With PBEsol, quasi-harmonic to first order, at constant pressure, with the electrons' part, if any, we obtain for ScB2C2 (Pbam) a constant-pressure heat capacity at room temperature calculated with PBEsol of 67.5 J/(mol K).
With PET-OMAD-S (machine-learned potential), we obtain for In2GaP3 (I-4m2, no. 119) a softest optical mode frequency at q = 0 (negative if unstable) of 63.00 1/cm, a coefficient of linear expansion at room temperature averaged over the three principal axes of 4.275 ×10⁻⁶ K⁻¹, an average Grüneisen parameter at room temperature of 0.561, a molar heat capacity at constant pressure and 300 K of 135.00 J/(mol K) and an entropy S at T = 298.15 K of 184.80 J/(mol K).
With PBEsol, harmonic, we obtain for Ag2HgSnS4 (I-4, no. 82) a ratio of upper to lower edge frequency of the lowest phonon band gap (PBEsol, 1 if no gap) of 1.11, a PBEsol zero-point energy of 30.2 meV atom⁻¹ and a PBEsol vibrational entropy S_vib at 298 K of 319.2 J/(mol K).
With a learned potential, harmonic, at constant volume, on a structure that the potential relaxed and DFT didn't, we obtain for Mg5TeO6(TeO3)2 (P3, no. 143) a harmonic vibrational heat capacity at T = 298 K using a machine-learning force field (MLFF) of 362 J/(mol K).
Calculations on Nb5B3C (Cmcm, no. 63) with PBEsol, quasi-harmonic to first order, at constant pressure, with the electrons' part, if any yield a constant-pressure heat capacity at room temperature calculated with PBEsol of 175.5 J/(mol K).
With r²SCAN, harmonic, at constant volume, we obtain for TiRh8Cu3Sn4 (Pm-3m, no. 221) (element: Sn) a r2SCAN harmonic phonon heat capacity at 298 K of 379 J/(mol K).
Calculations on GeIr2Se3 (R-3, no. 148) (element: Ge) with a learned potential, harmonic, on a structure that the potential relaxed and DFT didn't yield an ω_upper/ω_lower of the lowest phonon gap (MLIP, 1 if none) of 1, a vibrational zero-point energy calculated with a machine learning force field of 33.0 meV atom⁻¹, a S_vib (298 K, MLIP) of 189.0 J/(mol K), a MLIP-predicted mean germanium phonon frequency of 186 1/cm and an rms displacement of Ge along one axis at 298 K from a machine-learned potential of 0.071 Å.
With r²SCAN, harmonic, at constant volume, we obtain for magnesium polonide (MgPo) (P63mc, no. 186) a r2SCAN harmonic phonon heat capacity at 298 K of 47.4 J/(mol K).
Calculations on scheelite-type zirconium germanate (ZrGeO4) with PET-OMAD-S (machine-learned potential) yield a softest optical mode frequency at q = 0 (negative if unstable) of 158.4 1/cm, a coefficient of linear expansion at room temperature averaged over the three principal axes of 4.936 ×10⁻⁶ K⁻¹, an average Grüneisen parameter at room temperature of 1.099, a molar heat capacity at constant pressure and 300 K of 109.50 J/(mol K) and an entropy S at T = 298.15 K of 97.20 J/(mol K).
Calculations on AcCoBr (P-3m1) (double counting: following, kelvin: 600) with PBEsol+DMFT at 600 K yield a magnetic-ion contribution to the states at the poorer edge of the DMFT gap (0 if there is no gap or a wide band sets it) of 0.0 % and an electronic heat capacity coefficient by DMFT of 13.5 mJ/(mol K²).
With PBEsol, we obtain for sinoite (disilicon dinitride oxide) (Si2N2O) (at 12 GPa) a softest optical mode frequency at q = 0 (negative if unstable) of 209.6 1/cm, a coefficient of linear expansion at room temperature averaged over the three principal axes of 2.662 ×10⁻⁶ K⁻¹, an average Grüneisen parameter at room temperature of 0.382, a molar heat capacity at constant pressure and 300 K of 66.85 J/(mol K) and an entropy S at T = 298.15 K of 51.05 J/(mol K). In the lab, Si2N2O (Cmc21) at ambient pressure shows a linear thermal expansion coefficient of 4.3 10⁻⁶/K (ceramic, 298 to 1273 K). In the lab, Si2N2O (sinoite, Cmc21) at ambient pressure shows a standard entropy of 44.26 J/(mol K) (298.15 K).
With a learned potential, quasi-harmonic to first order, at constant pressure, on a structure that the potential relaxed and DFT didn't, we obtain for RhTeBr (Pnma, no. 62) a MLIP-predicted specific heat at constant pressure at room temperature of 72.3 J/(mol K).
Calculations on Zn3CdTe4 (P-43m) with PBEsol yield a coefficient of linear expansion at room temperature averaged over the three principal axes of 7.473 ×10⁻⁶ K⁻¹, an average Grüneisen parameter at room temperature of 0.791, a molar heat capacity at constant pressure and 300 K of 194.08 J/(mol K) and an entropy S at T = 298.15 K of 341.04 J/(mol K).
With r²SCAN, harmonic, we obtain for CsIBr (I4/mmm) an upper bound over lower bound of the lowest forbidden phonon frequency range (DFT-r2SCAN, 1 if there is none) of 1.32, a zero-point energy (ZPE) calculated with r2SCAN of 11.5 meV atom⁻¹ and a lattice vibrational entropy (r2SCAN, T = 298 K) of 177.9 J/(mol K).
Calculations on ordered AlSb0.75As0.25 (P-43m, no. 215) with PBEsol yield a coefficient of linear expansion at room temperature averaged over the three principal axes of 3.950 ×10⁻⁶ K⁻¹, an average Grüneisen parameter at room temperature of 0.501, a molar heat capacity at constant pressure and 300 K of 45.38 J/(mol K), an entropy S at T = 298.15 K of 64.00 J/(mol K) and a Δn (n_e − n_o) of 0.000.
With PET-OMAD-S (machine-learned potential), we obtain for InBN2 (P-4m2, no. 115) a softest optical mode frequency at q = 0 (negative if unstable) of 252.3 1/cm, a coefficient of linear expansion at room temperature averaged over the three principal axes of 5.852 ×10⁻⁶ K⁻¹, an α_⊥c(300 K) of 4.740 ×10⁻⁶ K⁻¹, a c-axis coefficient of thermal expansion (CTE) at room temperature of 8.077 ×10⁻⁶ K⁻¹, an average Grüneisen parameter at room temperature of 1.384 and a molar heat capacity at constant pressure and 300 K of 64.84 J/(mol K).
With r²SCAN, harmonic, we obtain for YAgS2 (R-3m, no. 166) an upper bound over lower bound of the lowest forbidden phonon frequency range (DFT-r2SCAN, 1 if there is none) of 1.06, a zero-point energy (ZPE) calculated with r2SCAN of 28.4 meV atom⁻¹ and a lattice vibrational entropy (r2SCAN, T = 298 K) of 158.0 J/(mol K).
With r²SCAN, harmonic, we obtain for GaAl3(AsO4)4 (I-4) an upper bound over lower bound of the lowest forbidden phonon frequency range (DFT-r2SCAN, 1 if there is none) of 1.06, a zero-point energy (ZPE) calculated with r2SCAN of 84.6 meV atom⁻¹ and a lattice vibrational entropy (r2SCAN, T = 298 K) of 437 J/(mol K).
With PBEsol, harmonic, we obtain for B2 AuZn (Pm-3m) a ratio of upper to lower edge frequency of the lowest phonon band gap (PBEsol, 1 if no gap) of 1.27, a PBEsol zero-point energy of 19.0 meV atom⁻¹, a PBEsol vibrational entropy S_vib at 298 K of 94.4 J/(mol K) and a harmonic C_v(298 K) from PBEsol of 48.6 J/(mol K). Measurements on AuZn (Pm-3m) find a heat capacity of 52.6 J/(mol K) (298 K).
Calculations on AlN (F-43m) with LDA yield a coefficient of linear expansion at room temperature averaged over the three principal axes of 2.888 ×10⁻⁶ K⁻¹, an average Grüneisen parameter at room temperature of 0.757, a molar heat capacity at constant pressure and 300 K of 30.04 J/(mol K) and an entropy S at T = 298.15 K of 20.00 J/(mol K). Experimentally, AlN (P63mc) has a heat capacity of 30.4 J/(mol K) (ceramic, 98-99.8% purity). Experimentally, AlN (hexagonal, P63mc) has a linear thermal expansion coefficient of 4.6 10⁻⁶/K and a standard entropy of 20.14 J/(mol K) (298 K).
With PET-OMAD-S (machine-learned potential), we obtain for potassium iodide (KI) (Fm-3m, no. 225) a coefficient of linear expansion at room temperature averaged over the three principal axes of 39.11 ×10⁻⁶ K⁻¹, an average Grüneisen parameter at room temperature of 1.458, a molar heat capacity at constant pressure and 300 K of 51.88 J/(mol K) and an entropy S at T = 298.15 K of 109.80 J/(mol K). In experiments on it, the linear thermal expansion coefficient is 40 10⁻⁶/K (NaCl structure, 283 K, dilatometer), the Grüneisen parameter is 1.45 (NaCl structure, 298 K, thermal expansion data), the heat capacity is 13.16 cal/(mol K) (298 K) and the standard entropy is 106.32 J/(mol K) (298.15 K).
Calculations on KTbO2 (R-3m, no. 166) with PBEsol, quasi-harmonic to first order, at constant pressure, with the electrons' part, if any yield a constant-pressure heat capacity at room temperature calculated with PBEsol of 88.8 J/(mol K).
Calculations on antifluorite rubidium selenide (Rb2Se) with PET-OMAD-S (machine-learned potential) yield a softest optical mode frequency at q = 0 (negative if unstable) of 77.24 1/cm, a coefficient of linear expansion at room temperature averaged over the three principal axes of 22.47 ×10⁻⁶ K⁻¹, an average Grüneisen parameter at room temperature of 1.042, a molar heat capacity at constant pressure and 300 K of 75.54 J/(mol K) and an entropy S at T = 298.15 K of 159.66 J/(mol K). Experimentally, it has a heat capacity of 74.7 J/(mol K) (298.15 K).
With r²SCAN, harmonic, at constant volume, we obtain for TmIr3B2 (P6/mmm, no. 191) a r2SCAN harmonic phonon heat capacity at 298 K of 129.6 J/(mol K).
Calculations on lithium zinc nitride (LiZnN) (F-43m, no. 216) with LDA yield a softest optical mode frequency at q = 0 (negative if unstable) of 356.0 1/cm, a coefficient of linear expansion at room temperature averaged over the three principal axes of 12.27 ×10⁻⁶ K⁻¹, an average Grüneisen parameter at room temperature of 1.533, a molar heat capacity at constant pressure and 300 K of 57.03 J/(mol K) and an entropy S at T = 298.15 K of 51.39 J/(mol K).
With PET-OMAD-S (machine-learned potential), we obtain for cadmium sulphide (CdS) (P63/mmc, no. 194) a softest optical mode frequency at q = 0 (negative if unstable) of 61.50 1/cm, a coefficient of linear expansion at room temperature averaged over the three principal axes of 19.61 ×10⁻⁶ K⁻¹, an α_⊥c(300 K) of 15.42 ×10⁻⁶ K⁻¹, a c-axis coefficient of thermal expansion (CTE) at room temperature of 27.99 ×10⁻⁶ K⁻¹, an average Grüneisen parameter at room temperature of 2.310 and a molar heat capacity at constant pressure and 300 K of 49.54 J/(mol K). Measurements on CdS (greenockite, P63mc) find a linear thermal expansion coefficient of 4 10⁻⁶/K (along c, 298 K) and a heat capacity of 47.29 J/(mol K) (298 K). Measurements on CdS (wurtzite, P63mc) find a linear thermal expansion coefficient of 4 10⁻⁶/K, a linear thermal expansion coefficient of 4 10⁻⁶/K (in the basal plane, 300 K) and a Grüneisen parameter of -0.8 (low-temperature limit, from thermal expansion).
With PBEsol, harmonic, we obtain for Sm2InGe2 (P4/mbm) a PBEsol vibrational entropy S_vib at 298 K of 203.5 J/(mol K), a lowest phonon frequency at cell-doubling q-points (PBEsol, negative if imaginary) of 47 1/cm, a PBEsol maximum zone-center phonon frequency without the nonanalytic term of 220 1/cm, an average phonon frequency (PBEsol) of 121 1/cm, a PBEsol zero-point energy of 22.5 meV atom⁻¹ and a ratio of upper to lower edge frequency of the lowest phonon band gap (PBEsol, 1 if no gap) of 1.1.
Calculations on ZnOH2I2 (P21, no. 4) with a learned potential, harmonic, on a structure that the potential relaxed and DFT didn't yield an ω_upper/ω_lower of the lowest phonon gap (MLIP, 1 if none) of 1.15, a vibrational zero-point energy calculated with a machine learning force field of 120.4 meV atom⁻¹ and a S_vib (298 K, MLIP) of 201.6 J/(mol K).
With PBEsol, quasi-harmonic to first order, at constant pressure, we obtain for NbB2 (P63/mmc) a constant-pressure heat capacity at room temperature calculated with PBEsol of 54.6 J/(mol K). Measurements on NbB2 (hexagonal, P6/mmm) find a heat capacity of 48 J/(mol K).
With PBEsol, we obtain for YTlTe2 (R-3m, no. 166) an entropy S at T = 298.15 K of 198.28 J/(mol K).
Calculations on Pd3W4S14 (P312, no. 149) with r²SCAN+rVV10, harmonic, at constant volume yield a r2SCAN harmonic phonon heat capacity at 298 K of 449 J/(mol K).
With PBE, we obtain for CsCl-type cesium bromide (CsBr) (at 4 GPa) a coefficient of linear expansion at room temperature averaged over the three principal axes of 22.42 ×10⁻⁶ K⁻¹, an average Grüneisen parameter at room temperature of 1.731, a molar heat capacity at constant pressure and 300 K of 50.98 J/(mol K) and an entropy S at T = 298.15 K of 102.08 J/(mol K). In the lab, CsBr (CsCl structure, Pm-3m) at ambient pressure shows a Grüneisen parameter of 1.93 (298 K, thermal expansion data). In the lab, CsBr (Pm-3m) at ambient pressure shows a heat capacity of 52.93 J/(mol K) (298 K) and a standard entropy of 113.05 J/(mol K) (298 K). In the lab, CsBr (cubic, Pm-3m) at ambient pressure shows a linear thermal expansion coefficient of 48 10⁻⁶/K (single crystal).